Formula & Space group & Theory & Result \\
\hline
V2Pd & Fd-3m, no. 227 & SCAN+rVV10 & cell volume V (24 atoms) 322.6 Å³ \\
Ir2P & Fm-3m, no. 225 & DFT (r2SCAN) & cell volume V 170.8 Å³; number of formula units Z 4; volume per atom 14.23 Å³ \\
NiAgCu2In2 & P3m1 & hybrid DFT (HSE06) & cell volume V (Z = 1) 93.60 Å³ \\
CrMoO6 & P4cc & DFT-PBEsol & cell volume V 201.7 Å³; number of formula units Z 2 \\